First-principles data

DFT (r2SCAN) run on Zr2MnFe (Fm-3m) finished: imaginary dielectric function ε_2 (interband only) at 3 eV = 13, imaginary dielectric function ε_2 (interband only) at 5 eV = 11
DFT (r2SCAN) run on orthorhombic Au1 Ba1 Ga3 (Cmcm) finished: imaginary dielectric function ε_2 (interband only) at 0.5 eV = 44, imaginary dielectric function ε_2 (interband only) at 0.75 eV = 36, imaginary dielectric function ε_2 (interband only) at 1 eV = 34, imaginary dielectric function ε_2 (interband only) at 1.25 eV = 32, imaginary dielectric function ε_2 (interband only) at 1.5 eV = 23, imaginary dielectric function ε_2 (interband only) at 2 eV = 16
DFT (r2SCAN) run on YSc2AgN (P4/mmm) finished: imaginary dielectric function ε_2 (interband only) at 3 eV = 7.6, imaginary dielectric function ε_2 (interband only) at 5 eV = 7.6
DFT (r2SCAN) run on tetragonal Au2 Pt1 Sc1 (I-4m2) finished: imaginary dielectric function ε_2 (interband only) at 0.5 eV = 1.0, imaginary dielectric function ε_2 (interband only) at 0.75 eV = 6.6, imaginary dielectric function ε_2 (interband only) at 1 eV = 9.4, imaginary dielectric function ε_2 (interband only) at 1.25 eV = 13, imaginary dielectric function ε_2 (interband only) at 1.5 eV = 16, imaginary dielectric function ε_2 (interband only) at 2 eV = 27
r2SCAN+rVV10 run on tetragonal Ba2 Bi5 In2 (P4/mmm) finished: imaginary dielectric function ε_2 (interband only) at 3 eV = 10, imaginary dielectric function ε_2 (interband only) at 5 eV = 4.9
DFT (r2SCAN) run on hexagonal As1 Ni1 Pd1 (P-62m) finished: imaginary dielectric function ε_2 (interband only) at 3 eV = 12, imaginary dielectric function ε_2 (interband only) at 5 eV = 6.4
DFT (r2SCAN) run on tetragonal Ga4 Ir1 La2 Pt3 (P-4m2) finished: imaginary dielectric function ε_2 (interband only) at 3 eV = 9.3, imaginary dielectric function ε_2 (interband only) at 5 eV = 8.0
DFT (r2SCAN) run on orthorhombic Fe1 Ni3 (Pmmn) finished: imaginary dielectric function ε_2 (interband only) at 0.5 eV = 23, imaginary dielectric function ε_2 (interband only) at 0.75 eV = 28, imaginary dielectric function ε_2 (interband only) at 1 eV = 29, imaginary dielectric function ε_2 (interband only) at 1.25 eV = 31, imaginary dielectric function ε_2 (interband only) at 1.5 eV = 36, imaginary dielectric function ε_2 (interband only) at 2 eV = 38
DFT (r2SCAN) run on Heusler Ni2ZrGa (Fm-3m) finished: imaginary dielectric function ε_2 (interband only) at 0.5 eV = 44, imaginary dielectric function ε_2 (interband only) at 0.75 eV = 47, imaginary dielectric function ε_2 (interband only) at 1 eV = 24, imaginary dielectric function ε_2 (interband only) at 1.25 eV = 13, imaginary dielectric function ε_2 (interband only) at 1.5 eV = 11, imaginary dielectric function ε_2 (interband only) at 2 eV = 19
DFT (r2SCAN) run on tetragonal Ag1 Ir3 La2 Sn4 (P-4m2) finished: imaginary dielectric function ε_2 (interband only) at 0.5 eV = 67, imaginary dielectric function ε_2 (interband only) at 0.75 eV = 58, imaginary dielectric function ε_2 (interband only) at 1 eV = 36, imaginary dielectric function ε_2 (interband only) at 1.25 eV = 26, imaginary dielectric function ε_2 (interband only) at 1.5 eV = 14, imaginary dielectric function ε_2 (interband only) at 2 eV = 12
DFT (r2SCAN) run on orthorhombic In1 Mg2 Ni2 (Immm) finished: imaginary dielectric function ε_2 (interband only) at 3 eV = 18, imaginary dielectric function ε_2 (interband only) at 5 eV = 5.2
DFT (r2SCAN) run on tetragonal La1 O1 Ru1 Sb1 (P4/nmm) finished: imaginary dielectric function ε_2 (interband only) at 0.5 eV = 4.9, imaginary dielectric function ε_2 (interband only) at 0.75 eV = 5.7, imaginary dielectric function ε_2 (interband only) at 1 eV = 5.4, imaginary dielectric function ε_2 (interband only) at 1.25 eV = 5.7, imaginary dielectric function ε_2 (interband only) at 1.5 eV = 7.5, imaginary dielectric function ε_2 (interband only) at 2 eV = 18
DFT (r2SCAN) run on orthorhombic N3 Sr1 Zr2 (Immm) finished: imaginary dielectric function ε_2 (interband only) at 0.5 eV = 4.2, imaginary dielectric function ε_2 (interband only) at 0.75 eV = 6.1, imaginary dielectric function ε_2 (interband only) at 1 eV = 6.1, imaginary dielectric function ε_2 (interband only) at 1.25 eV = 6.5, imaginary dielectric function ε_2 (interband only) at 1.5 eV = 7.2, imaginary dielectric function ε_2 (interband only) at 2 eV = 3.5
DFT (r2SCAN) run on Y2PdPt4Ga3 (P-4m2) finished: imaginary dielectric function ε_2 (interband only) at 3 eV = 10, imaginary dielectric function ε_2 (interband only) at 5 eV = 7.7
DFT (r2SCAN) run on trigonal Al8 La1 Mg3 (P3m1) finished: imaginary dielectric function ε_2 (interband only) at 0.5 eV = 174, imaginary dielectric function ε_2 (interband only) at 0.75 eV = 126, imaginary dielectric function ε_2 (interband only) at 1 eV = 87, imaginary dielectric function ε_2 (interband only) at 1.25 eV = 55, imaginary dielectric function ε_2 (interband only) at 1.5 eV = 44, imaginary dielectric function ε_2 (interband only) at 2 eV = 32
DFT (r2SCAN) run on tetragonal Cu1 Rh2 Y5 (I4/mcm) finished: imaginary dielectric function ε_2 (interband only) at 0.5 eV = 71, imaginary dielectric function ε_2 (interband only) at 0.75 eV = 50, imaginary dielectric function ε_2 (interband only) at 1 eV = 46, imaginary dielectric function ε_2 (interband only) at 1.25 eV = 30, imaginary dielectric function ε_2 (interband only) at 1.5 eV = 23, imaginary dielectric function ε_2 (interband only) at 2 eV = 18
DFT (r2SCAN) run on orthorhombic B1 Pd1 Pt1 (Fdd2) finished: imaginary dielectric function ε_2 (interband only) at 3 eV = 12, imaginary dielectric function ε_2 (interband only) at 5 eV = 8.4
DFT (r2SCAN) run on orthorhombic Ag4 Sc3 Si4 (Immm) finished: imaginary dielectric function ε_2 (interband only) at 3 eV = 16, imaginary dielectric function ε_2 (interband only) at 5 eV = 8.3
DFT (r2SCAN) run on monoclinic Au2 Pd8 Sn1 (C2/m) finished: imaginary dielectric function ε_2 (interband only) at 0.5 eV = 90, imaginary dielectric function ε_2 (interband only) at 0.75 eV = 62, imaginary dielectric function ε_2 (interband only) at 1 eV = 45, imaginary dielectric function ε_2 (interband only) at 1.25 eV = 33, imaginary dielectric function ε_2 (interband only) at 1.5 eV = 26, imaginary dielectric function ε_2 (interband only) at 2 eV = 18
DFT (r2SCAN) run on YPd2Ga2 (I4/mmm) finished: imaginary dielectric function ε_2 (interband only) at 3 eV = 8.1, imaginary dielectric function ε_2 (interband only) at 5 eV = 6.6
DFT (r2SCAN) run on orthorhombic Ca1 Cu1 Zn1 (Imm2) finished: imaginary dielectric function ε_2 (interband only) at 3 eV = 5.9, imaginary dielectric function ε_2 (interband only) at 5 eV = 3.5
DFT (r2SCAN) run on Ta3Ni4Si4 (Immm) finished: imaginary dielectric function ε_2 (interband only) at 0.5 eV = 34, imaginary dielectric function ε_2 (interband only) at 0.75 eV = 26, imaginary dielectric function ε_2 (interband only) at 1 eV = 27, imaginary dielectric function ε_2 (interband only) at 1.25 eV = 25, imaginary dielectric function ε_2 (interband only) at 1.5 eV = 19, imaginary dielectric function ε_2 (interband only) at 2 eV = 18
DFT (r2SCAN) run on hexagonal Bi1 C2 Hf4 Sn1 (P-6m2) finished: imaginary dielectric function ε_2 (interband only) at 0.5 eV = 40, imaginary dielectric function ε_2 (interband only) at 0.75 eV = 37, imaginary dielectric function ε_2 (interband only) at 1 eV = 32, imaginary dielectric function ε_2 (interband only) at 1.25 eV = 24, imaginary dielectric function ε_2 (interband only) at 1.5 eV = 16, imaginary dielectric function ε_2 (interband only) at 2 eV = 14
DFT (r2SCAN) run on TaNbP2 (Imm2) finished: imaginary dielectric function ε_2 (interband only) at 3 eV = 16, imaginary dielectric function ε_2 (interband only) at 5 eV = 14